DFT results

[r²SCAN] CoCuLa2Mg4 in Amm2: G-modulus = 25.6 GPa, tensile modulus = 64.7 GPa, Poisson's coefficient ν = 0.27, ρ_calc = 4.50 g/cc, K = 46.1 GPa, A^U = 1.1
[r²SCAN] BeNi4Si in C2/m: G-modulus = 95 GPa, tensile modulus = 249 GPa
[r²SCAN] Al2GaLa in Amm2: G-modulus = 43.8 GPa, tensile modulus = 108 GPa, Poisson's coefficient ν = 0.23, ρ_calc = 4.93 g/cc, K = 66.1 GPa, A^U = 0.82
[r²SCAN] Ga4Hf2Ti3 in P2_1/c: G-modulus = 80 GPa, tensile modulus = 198 GPa